DFT results

formula, symmetry, theory, energy of exfoliation [meV Å⁻²], energy cost per atom of exfoliating a layer [meV atom⁻¹], exfoliation energy relative to a lower-energy bulk stacking [meV Å⁻²]
monoclinic MnIrO6, C2, r2SCAN+rVV10, 19.0, 52, 20.4